Calculated properties

Task: estimate the r2SCAN result for Zn2HgK2H6 (P-1).
Answer: formation energy -0.17 eV per atom

Q: What does r2SCAN give for AlNbTi2B8 (P6/mmm)?
A: The states at the Fermi level is 0.22 per eV per atom.